Calculations on Hf2SnV2Se10 [P-3m1] with rVV10 yield a volume of the conventional unit cell of 364.1 Å³, a number of atoms in the cell of 15 and a volume per atom of 24.28 Å³. Calculations on LuNb2Al4 [I4/mmm] with optB88-vdW yield a unit cell volume of 255.8 Å³ and a number of formula units Z of 2. With MS2, we obtain for YScInN3 [Imm2] a unit cell volume of 154.7 Å³ and a number of formula units Z of 2. Calculations on SrInSnH [P3m1] with r2SCAN yield a unit cell volume (Z = 1) of 99.25 Å³. Calculations on PbBiO2Cl [Cmcm] with r²SCAN0 yield a unit cell volume of 388.6 Å³ and a number of atoms in the cell of 20. Calculations on Sc2TiSiO7 [Cm] with PBE yield a volume of the conventional unit cell of 277.4 Å³, a number of atoms in the cell of 22 and a volume per atom of 12.61 Å³. Calculations on TiWAl2 [P4/mmm] with PBEsol yield a unit cell volume of 61.53 Å³, a number of atoms in the cell of 4 and a volume per atom of 15.38 Å³. Calculations on In2GaAlO6 [P-6m2] with PBE yield a unit-cell volume of 117.0 Å³, a number of formula units Z of 1 and a volume per atom of 11.70 Å³. Calculations on LiAlSiS4 [Pc] with r2SCAN yield a unit cell volume (Z = 2) of 297.4 Å³. With r²SCAN+D3, we obtain for double perovskite barium nickel tungstate a unit cell volume (40 atoms) of 520.4 Å³. With HSE06, we obtain for Ba3P3O10Cl [Pca21] a cell volume (Z = 4) of 1150 Å³. Calculations on BaMoSe4 [I4_1/a] with r2SCAN yield a unit cell volume of 779.6 Å³ and a number of atoms in the cell of 24.